formula	symmetry	functional	volume of the unit cell [Å³]	number of atoms in the cell
Ga2Sn2S5	Pna2_1	HSEsol	831.2	36